DFT results

At the r²SCAN+rVV10 level, KMgSb [P4/nmm] shows a specific heat c_v at 298 K of 0.387 kJ/(kg K).
According to r2SCAN, NaZnAs [P4/nmm] has a specific heat c_v at 298 K of 0.440 kJ/(kg K).
At the r2SCAN level, dolomite CaMg(CO3)2 shows a specific heat c_v at 298 K of 0.832 kJ/(kg K).
According to r2SCAN, ScIn2AlO6 [R3] has a specific heat c_v at 298 K of 0.473 kJ/(kg K).